Computed values

1. Ga$_2$TeSe$_2$ [No. 9]: r2SCAN+rVV10 and r2SCAN (remark: signs depend on the cell's orientation) piezoelectric modulus e$_{31}$ 0.01 C m⁻², piezoelectric modulus e$_{32}$ -0.14 C m⁻², piezoelectric modulus e$_{33}$ 0.28 C m⁻², piezoelectric modulus e$_{35}$ -0.02 C m⁻²
2. Zr$_{15}$VO$_{32}$ [No. 1]: r2SCAN+U and HSE06 (remark: signs depend on the cell's orientation) piezoelectric modulus e$_{31}$ 0.18 C m⁻², piezoelectric modulus e$_{32}$ 0.06 C m⁻², piezoelectric modulus e$_{33}$ 0.11 C m⁻², piezoelectric modulus e$_{34}$ -0.07 C m⁻², piezoelectric modulus e$_{35}$ -0.12 C m⁻², piezoelectric modulus e$_{36}$ -0.04 C m⁻²
3. MgCdTe$_2$ [No. 115]: r2SCAN+rVV10 and r2SCAN (remark: signs depend on the cell's orientation) piezoelectric modulus e$_{15}$ -0.12 C m⁻², piezoelectric modulus e$_{31}$ -0.13 C m⁻²
4. Ca$_4$GeS$_5$ [No. 79]: DFT (r2SCAN) (remark: signs depend on the cell's orientation) piezoelectric modulus e$_{14}$ 0.44 C m⁻², piezoelectric modulus e$_{15}$ -1.11 C m⁻², piezoelectric modulus e$_{31}$ -0.21 C m⁻², piezoelectric modulus e$_{33}$ -0.11 C m⁻²
5. CaAlAsO [No. 186]: DFT (r2SCAN) (remark: signs depend on the cell's orientation) piezoelectric modulus e$_{15}$ 0.47 C m⁻², piezoelectric modulus e$_{31}$ 0.48 C m⁻², piezoelectric modulus e$_{33}$ -0.31 C m⁻²
6. ErAgTe$_2$ [No. 113]: r2SCAN+rVV10 and r2SCAN (remark: signs depend on the cell's orientation) piezoelectric modulus e$_{14}$ -0.10 C m⁻², piezoelectric modulus e$_{36}$ -0.56 C m⁻²
7. Na$_2$C$_2$O$_4$N$_8$·3H$_2$O [No. 5]: DFT (r2SCAN) (remark: signs depend on the cell's orientation) piezoelectric modulus e$_{34}$ 0.05 C m⁻², piezoelectric modulus e$_{36}$ 0.02 C m⁻²
8. Be$_2$Sn$_2$As$_3$P [No. 5]: DFT (r2SCAN) (remark: signs depend on the cell's orientation) piezoelectric modulus e$_{14}$ 0.04 C m⁻², piezoelectric modulus e$_{16}$ -0.04 C m⁻², piezoelectric modulus e$_{21}$ -0.03 C m⁻², piezoelectric modulus e$_{22}$ 0.03 C m⁻², piezoelectric modulus e$_{23}$ 0.10 C m⁻², piezoelectric modulus e$_{25}$ 0.04 C m⁻²